Compound, Space group, Method, Remark, Result
SrAg₈Ga₄, #139, DFT-r2SCAN, -, shear modulus 20.1 GPa; Young's modulus 55.7 GPa; Poisson ratio 0.39; density 8.61 g/cm³; hydrostatic bulk modulus 83.5 GPa; universal anisotropy index 2.7
hexagonal InN (101̄0) covered by tetragonal ZnGa₂Se₄ (100), -, r²SCAN+rVV10, -, work of separation 0.605 J/m²; shortest distance across 1.89 Å; interface dipole 0.703 eV
"glassy Si–N–H (36 at.% Si, 37 at.% N and 27 at.% H, 2.754 g/cc)", -, r²SCAN with HSE06's shift, a learned potential made the glass; this method failed a lab check: refractive index, refractive index at 633 nm 2.169
Sr₂NI (strontium nitride iodide), #166, "diffusion Monte Carlo on cohesion (with LDA's fixed nodes, against r²SCAN)", -, correction by diffusion Monte Carlo to the cohesive energy 0.02 eV per atom
CoCr₃Te₈, #12, r²SCAN+rVV10, -, largest spin moment within a sphere 3.01 μB
Mg2Ru5SiB2, P4/mbm, DFT-r2SCAN, -, mean Bader charge (Mg) 1.63 e; mean Bader charge (Ru) -0.62 e; mean Bader charge (Si) 0.48 e; mean Bader charge (B) -0.31 e
CsLi₂I₃, #115, r²SCAN+rVV10, -, electron density of states mass 0.63 m_e; effective density of conduction states at 300 K 1.3e+19 per cm³; distance to the next conduction band 0.09 eV; hole mass 2.9 m_e; hole density of states mass 12 m_e; effective density of valence states at 300 K 1.1e+21 per cm³
BaRh₂Si₉, #15, r²SCAN shifted to the HSE06 gap, -, calculated onset above band gap 0.36 eV; onset of direct absorption at 10 per μm 1.26 eV; direct absorption at 589 nm 61 per μm; efficiency of an ideal solar cell 0.5 μm thick by direct absorption 5.8 %